Simulation summary

| Crystal | Symmetry | Case | Method | Remark | Migration energy along at least the [1 0 0] direction [eV] |
|---|---|---|---|---|---|
| zinc-blende boron monoarsenide | #216 | In interstitial migration, charge state +1 | HSE06 | In r2SCAN another form that isn't compact lies up to 0.4 eV below the one that the barrier counts from | 2.49 |